DFT results

MgCu₂SiTe₃S (Pc) by DFT-r2SCAN => cell volume V (Z = 2) 403.3 Å³, volume per atom 25.21 Å³
beta-tridymite SiO2 (P63/mmc) by r2SCAN+D3(BJ) => cell volume V (12 atoms) 202.0 Å³
Rb₂V₄O₉ (P4₂/m) by PBE+U => cell volume V 509.7 Å³, number of atoms in the cell 30, volume per atom 16.99 Å³
In2GaSb3 (P-3m1) by DFT-PBE => cell volume V 164.7 Å³, number of atoms in the cell 6
Ga4BPAs4 (Imm2) by DFT-HSE06 => cell volume V 406.2 Å³, number of atoms in the cell 20
CaY₂Rh₃ (P4/mmm) by DFT-r2SCAN => cell volume V 119.4 Å³, number of formula units Z 1
Ba₂GdInTe₅ (Cmc2₁) by BLYP => cell volume V (36 atoms) 1467 Å³
KBeScTe₃ (Cmcm) by DFT-r2SCAN => cell volume V (Z = 4) 724.8 Å³, volume per atom 30.20 Å³
Pd₃InCu₂ (P3̄m1) by DFT-PBEsol => cell volume V (Z = 1) 88.25 Å³, volume per atom 14.71 Å³
Ba2SiS4 (P21/m) by r2SCAN+rVV10 => cell volume V 372.4 Å³, number of formula units Z 2
Ca₂MnTaO₆ (P2₁/m) by r2SCAN+U => cell volume V 235.8 Å³, number of atoms in the cell 20
HgAt₂ (P4₂/nmc) by r2SCAN+D4+SOC => cell volume V (Z = 2) 266.7 Å³
KSbP₂ (Fd3̄m) by DFT-PBEsol => cell volume V 1531 Å³, number of atoms in the cell 32
Cs₅AgNi₂Al₂O₁₀ (Fmm2) by r2SCAN+U => cell volume V (80 atoms) 1790 Å³
graphite (C) (P63/mmc) by GFN1-xTB (tight binding) => cell volume V 34.18 Å³, number of atoms in the cell 4
IrPt₂Te₆ (C2/m) by DFT-PBE => cell volume V (18 atoms) 459.0 Å³, volume per atom 25.50 Å³
Cs₃Au₃P₂ (Cmcm) by r2SCAN+rVV10 => cell volume V 1028 Å³, number of atoms in the cell 32
CaIn2S4 (R-3m) by HSE06+D3 => cell volume V (hexagonal axes, Z = 3) 518.7 Å³
Ca2N (R-3m) by vdW-DF-cx => cell volume V (hexagonal axes) 209.0 Å³, number of formula units Z 3, volume per atom 23.22 Å³
Ga2Al2N3As (Cm) by DFT-PBE => cell volume V (16 atoms) 221.0 Å³
TiZr₃SSe₇ (P3m1) by r2SCAN+D3(BJ) => cell volume V 291.4 Å³, number of formula units Z 1
CrZr₂S₄ (C2/m) by DFT-r2SCAN => cell volume V 270.6 Å³, number of atoms in the cell 14, volume per atom 19.33 Å³
rock-salt rubidium fluoride by SevenNet-l3i5 (machine-learned potential) => cell volume V (8 atoms) 189.6 Å³
B1 lanthanum antimonide by DFT (LDA) => cell volume V 263.8 Å³, number of atoms in the cell 8